[r2SCAN+rVV10 with HSE06 band edges] Nb2O5(100)/BaAgSb(0001) heterostructure, fit 2: valence offset (film less substrate) = -4.47 eV, conduction offset (film less substrate) = -0.716 eV
[r2SCAN+rVV10 with HSE06 band edges] Zr3GeO8(001)/BaTe(100) heterostructure: valence offset (film less substrate) = -3.31 eV, conduction offset (film less substrate) = 0.365 eV
[r2SCAN+rVV10 with HSE06 band edges] MgI2(0001)/Mg2Sn(111) heterostructure: valence offset (film less substrate) = -3.84 eV, conduction offset (film less substrate) = 0.257 eV
[r2SCAN+rVV10 with HSE06 band edges] F-43m InAs(100) on Fd-3m Si(100): valence offset (film less substrate) = -0.01 eV, conduction offset (film less substrate) = -0.83 eV [measured: the interface of Si with InAs: valence band offset = 0.15 eV (in size, photoemission)]
[r2SCAN+rVV10 with HSE06 band edges] trigonal La2O3(0001)/La2Pd2O5(100) heterostructure: valence offset (film less substrate) = -0.26 eV, conduction offset (film less substrate) = 2.16 eV
[r2SCAN+rVV10 with HSE06 band edges] MgO(100)/K3Sb(10-11) heterostructure: valence offset (film less substrate) = -3.46 eV, conduction offset (film less substrate) = 2.36 eV
[r2SCAN+rVV10 with HSE06 band edges] HoN(100)/ZnO(11-20) heterostructure (remark: 4f levels left out): valence offset (film less substrate) = 1.98 eV, conduction offset (film less substrate) = 0.287 eV
[r2SCAN+rVV10 with HSE06 band edges] Lu2O3(100)/AlInN2(010) [wurtzite (10-10)] heterostructure: valence offset (film less substrate) = -1.09 eV, conduction offset (film less substrate) = 2.11 eV
[r2SCAN+rVV10 with HSE06 band edges] Sc2O3(100)/Sc4C3(100) heterostructure: valence offset (film less substrate) = -4.47 eV, conduction offset (film less substrate) = 0.25 eV
[r2SCAN+rVV10 with HSE06 band edges] Zr2N2S(0001)/Na3OCl(100) heterostructure: valence offset (film less substrate) = 1.99 eV, conduction offset (film less substrate) = -0.24 eV
[r2SCAN+rVV10 with HSE06 band edges] Ba3In2O6(001)/BaMg2P2(10-11) heterostructure: valence offset (film less substrate) = -1.64 eV, conduction offset (film less substrate) = -1.28 eV
[r2SCAN+rVV10] CuInTe2(110)/AgI(110) heterostructure (remark: not checked against measurements): valence offset (film less substrate) = 0.80 eV, conduction offset (film less substrate) = -0.46 eV
[r2SCAN+rVV10 with HSE06 band edges] Pnma BaI2(100) on Fm-3m HfO2(110): valence offset (film less substrate) = -0.733 eV, conduction offset (film less substrate) = -2.27 eV
[r2SCAN+rVV10 with HSE06 band edges] CaO2H2(0001)/GaGeTe(0001) heterostructure: valence offset (film less substrate) = -1.38 eV, conduction offset (film less substrate) = 3.96 eV
[r2SCAN+rVV10 with HSE06 band edges] SrTa2O6(001)/CuGaSe2(110) heterostructure: valence offset (film less substrate) = -2.84 eV, conduction offset (film less substrate) = 0.598 eV
[r2SCAN+rVV10 with HSE06 band edges] CsF(100)/PbZrO3(001) heterostructure: valence offset (film less substrate) = -2.96 eV, conduction offset (film less substrate) = 0.855 eV
[r2SCAN+rVV10 with HSE06 band edges] cubic ZnS(110)/KAs(001) heterostructure: valence offset (film less substrate) = -2.74 eV, conduction offset (film less substrate) = -0.68 eV
[r2SCAN+rVV10 with HSE06 band edges] P-4m2 InGaAs2(112) [zincblende (110)] on Pm-3m Ca3SnO(110): valence offset (film less substrate) = -0.84 eV, conduction offset (film less substrate) = -0.52 eV
[r2SCAN+rVV10 with HSE06 band edges] TiO2(101) [I4_1/amd]/trigonal La2O3(0001) heterostructure: valence offset (film less substrate) = -0.592 eV, conduction offset (film less substrate) = -2.27 eV
[r2SCAN+rVV10 with HSE06 band edges] LiCoO2(10-14)/CaTe(100) heterostructure: valence offset (film less substrate) = -1.86 eV, conduction offset (film less substrate) = 0.365 eV
[r2SCAN+rVV10 with HSE06 band edges] Fm-3m KF(100) on Fm-3m AgCl(100): valence offset (film less substrate) = -3.82 eV, conduction offset (film less substrate) = 2.22 eV
[r2SCAN+rVV10 with HSE06 band edges] SrH2(100)/Cs2S(100) heterostructure: valence offset (film less substrate) = -2.54 eV, conduction offset (film less substrate) = -1.55 eV
[r2SCAN+rVV10 with HSE06 band edges] GaP(100)/Ga2AsP(001) [zincblende (100)] heterostructure, fit 4 (remark: not checked against measurements): valence offset (film less substrate) = -0.33 eV, conduction offset (film less substrate) = 0.12 eV
[r2SCAN+rVV10 with HSE06 band edges] I-42m Cu2CdSnS4(001) on Pa-3 PtP2(100): valence offset (film less substrate) = 0.245 eV, conduction offset (film less substrate) = -0.442 eV